Computed values

DFT (r2SCAN) predicts that In2BP3O12 (space group P63/m) has a vibrational entropy (50 K) of 23 J/(mol K), a vibrational entropy (100 K) of 79 J/(mol K), a vibrational entropy (200 K) of 193 J/(mol K), a vibrational entropy (298 K) of 292 J/(mol K), a vibrational entropy (600 K) of 524 J/(mol K) and a vibrational entropy (1000 K) of 729 J/(mol K).
DFT (r2SCAN) predicts that CrPd₅S (space group No. 123) has an energy above hull of 86 meV/atom, a cohesive energy of 4.04 eV/atom, a states at Fermi level of 0.83 per eV per atom, an unenhanced Sommerfeld coefficient of 13.72 mJ/(mol K²) and a density of 9.63 g/cm³.
DFT (r2SCAN) gives V₆PtSi (space group No. 200) a lowest optical phonon at the zone centre (negative if imaginary) of 153.4 cm⁻¹, a mean linear thermal expansion coefficient at 300 K of 7.175 10⁻⁶/K, a mean Grüneisen parameter at 300 K of 1.691, a heat capacity at constant pressure at 300 K of 183.36 J/(mol K) and an entropy at 298.15 K of 214.24 J/(mol K).
DFT (r2SCAN) predicts that Ir₄GaAl₃ (space group No. 123) has an energy above hull of 6 meV/atom, a cohesive energy of 6.15 eV/atom, a states at Fermi level of 0.20 per eV per atom, an unenhanced Sommerfeld coefficient of 3.76 mJ/(mol K²), a density of 14.12 g/cm³ and a formation energy with spin-orbit coupling of -0.854 eV/atom.
DFT (r2SCAN) gives Sc₂AuSi (space group No. 38) an energy above hull of 28 meV/atom, a cohesive energy of 4.87 eV/atom, a states at Fermi level of 0.32 per eV per atom, an unenhanced Sommerfeld coefficient of 3.00 mJ/(mol K²), a density of 6.68 g/cm³ and a formation energy with spin-orbit coupling of -0.864 eV/atom.
PBEsol+DMFT gives the (001) surface plane of Pd₄Ni (space group No. 139) (film thickness 9.3 Å) an electronic heat capacity coefficient γ of 36.885 mJ/(mol K²).
PBEsol+DMFT gives hcp nickel (Ni) (space group No. 194) ([0001] axis strained uniaxially by -1.5%) an electronic heat capacity coefficient γ of 25.65 mJ/(mol K²). In experiments on unstrained Ni (Fm-3m), the Sommerfeld coefficient is 7.28 mJ/(mol K²) (low temperature).
DFT (r2SCAN) predicts that La₂Ni₃Sn₅ (space group No. 72) has an energy above hull of 34 meV/atom, a cohesive energy of 4.38 eV/atom, a states at Fermi level of 0.35 per eV per atom, an unenhanced Sommerfeld coefficient of 8.2 mJ/(mol K²), a density of 8.02 g/cm³ and a formation energy with spin-orbit coupling of -0.567 eV/atom.